ZrWCoSi2 (F222) by HSE06 (remark: doubtful) → cell volume V 306.6 Å³, number of formula units Z 4
ramsdellite titanium dioxide by rigid-ion Morse (force field) → cell volume V (12 atoms) 136.4 Å³, volume per atom 11.36 Å³
LuAuGe (P6_3mc, No. 186) by LDA → cell volume V 113.7 Å³, number of formula units Z 2
Sc6N3SO2 (C2/m, No. 12) by GAM → cell volume V 304.3 Å³, number of atoms in the cell 24, volume per atom 12.68 Å³
La2MnIr4As3 (P-4m2) by r²SCAN (remark: not the ground state; doubtful) → cell volume V 185.3 Å³, number of atoms in the cell 10, volume per atom 18.53 Å³
NaCl-type manganese mononitride by r²SCAN → cell volume V (8 atoms) 73.44 Å³, volume per atom 9.180 Å³
Cu32MgHg15O64 (I-4, No. 82) by r²SCAN+U → cell volume V 2462 Å³, number of atoms in the cell 224
YCuP2 (I-4m2) by PBEsol → cell volume V (Z = 2) 136.2 Å³, volume per atom 17.02 Å³
In3AsS3 (Cm, No. 8) by PBEsol → cell volume V 385.0 Å³, number of formula units Z 2
TaCoPd2 (Amm2, No. 38) by r²SCAN → cell volume V 229.1 Å³, number of formula units Z 4
AgAl2S4 (I4/mmm, No. 139) by PET-OMat-S (machine-learned potential) → cell volume V 304.3 Å³, number of atoms in the cell 14
MgGa2SiN4 (I-42m, No. 121) by PET-OMAD-S (machine-learned potential) → cell volume V 176.0 Å³, number of atoms in the cell 16, volume per atom 11.00 Å³
Cu6As2O6SeS (R3, No. 146) by r²SCAN → cell volume V (hexagonal axes) 847.1 Å³, number of formula units Z 3
BaAuGe2 (Cmcm, No. 63) by r²SCAN → cell volume V (Z = 4) 395.1 Å³
Ba4As4Se11 (Pnnm) by r²SCAN+rVV10 → cell volume V (Z = 4) 2190 Å³, volume per atom 28.81 Å³
Sr2NiTeO6 (P2_1/c, No. 14) by r²SCAN → cell volume V (Z = 2) 247.4 Å³
LuNbO4 (lutetium niobate) (P2/c, No. 13) by PBEsol → cell volume V 139.6 Å³, number of formula units Z 2
α2-trititanium aluminide by r²SCAN → cell volume V (8 atoms) 132.5 Å³, volume per atom 16.56 Å³
ScNi2Pt2Au (Imm2, No. 44) by PET-OMat-S (machine-learned potential) → cell volume V 183.3 Å³, number of formula units Z 2
LaCu3S3 (P-31m) by HSE06 → cell volume V (Z = 2) 268.0 Å³, volume per atom 19.14 Å³
ScCu2Al3 (P6/mmm, No. 191) by r²SCAN → cell volume V 93.41 Å³, number of atoms in the cell 6
PbHfO3 (lead hafnate) (Pbam, No. 55) by BEEF-vdW → cell volume V (40 atoms) 581.2 Å³, volume per atom 14.53 Å³
SrGaSn5 (Cm, No. 8) by r²SCAN → cell volume V 875.8 Å³, number of formula units Z 4
Mg6S5Se (C2/m, No. 12) by r²SCAN → cell volume V (Z = 2) 434.0 Å³, volume per atom 18.08 Å³